Computed values

| crystal | space group | theory | result |
|---|---|---|---|
| SrMgOsO6 | P312, trigonal | r²SCAN + SOC | valence-band spin splitting Δ_v 1 meV; conduction band spin-splitting energy 0.00 meV; linear spin-splitting coefficient of the conduction band 0.09 eV Å |
| KYI4 | C2/m | r²SCAN + SOC | valence-band spin splitting Δ_v 0.00 meV; valence-band linear Rashba/Dresselhaus spin-splitting coefficient 0.00 eV Å; conduction band spin-splitting energy 0.00 meV; linear spin-splitting coefficient of the conduction band 0.00 eV Å |